Simulation summary

orthorhombic Nb₅Cr in Cmmm, no. 65 | DFT (LDA) (remark: doubtful: it includes the strain energy of another functional's geometry) | formation enthalpy 0.08 eV per atom
monoclinic Ca₂HfZrO₆ in P2₁/c, no. 14, T/K = 600 | DFT-r2SCAN | a-axis lattice thermal conductivity of a single 100 nm grain 2.2 W m-1 K-1 | intragrain lattice thermal conductivity along b for a grain size of 100 nm 2.0 W m-1 K-1 | intragrain lattice thermal conductivity along c for a grain size of 100 nm 2.3 W m-1 K-1
Ba4Sn3O10 in I4/mmm, Sn 3d core level, reference: white tin, in space group 141 | DFT-r2SCAN | core-level binding energy referenced to the VBM 484.34 eV | core-level shift (CLS) -0.56 eV | core-level binding energy shift due to initial-state effects -2.23 eV | final-state screening contribution to the chemical shift 1.68 eV
amorphous Sn69W16Zn15 oxide | DFT-r2SCAN (remark: a learned potential made the glass) | low-frequency dielectric constant 13.436
Y2RhTe in R3m | r²SCAN+rVV10 | electric field gradient (EFG) Vzz at rhodium nuclei 1.08 ×10²¹ V/m² | Rh quadrupolar asymmetry parameter ηQ 0.00 | electric field gradient (EFG) Vzz at tellurium nuclei 14.6 ×10²¹ V/m² | Te quadrupolar asymmetry parameter ηQ 0.00
Sr4Bi2O9 in P21/c, N on O's site, site 4e at 0.23 0.54 0.47 | DFT-HSE06 | triple donor level (+3/+2) above Ev 0.66 eV | triple donor level (+3/+2) below Ec 1.70 eV
triclinic Ba₁₀Cu₅O₁₇ in P-1, no. 2 | DFT-r2SCAN | C44 44.2 GPa | C55 34.5 GPa | C66 35.3 GPa | C14 9.0 GPa | C15 6.7 GPa | C16 -5.8 GPa
(100)-oriented cubic InAl₃P₄ surface in P-43m, no. 215, terminated by half a layer of InAl over 2 P, from the bulk band edges | DFT-HSE06 | E_vac − E_CBM 3.55 eV
Hf2TiRu in P4/mmm | MACE-MPA-0 (machine-learned potential) | bulk modulus B0 143 GPa
trigonal BaSnP₂Se₈ in P-3, no. 147 | r²SCAN+rVV10 | electric field gradient (EFG) Vzz at barium nuclei 1.00 ×10²¹ V/m² | Ba quadrupolar asymmetry parameter ηQ 0.00 | Ba quadrupolar coupling magnitude 5.69 MHz | highest nuclear quadrupole resonance frequency of barium 2.84 MHz | electric field gradient (EFG) Vzz at tin nuclei -0.52 ×10²¹ V/m² | Sn quadrupolar asymmetry parameter ηQ 0.00
La2ScTaO7 in Imma | DFT-HSE06 | calculated min. direct gap 5.10 eV | calculated electronic band gap Eg with SOC included 4.99 eV | calculated direct band gap with SOC 4.99 eV
hexagonal Sc₅Si₃ (10-10) on top of tetragonal AlInP₂ (100) [zincblende (110)] | r²SCAN+rVV10 | shortest interatomic distance across the interface 2.65 Å | interface dipole potential step ΔV -1.20 eV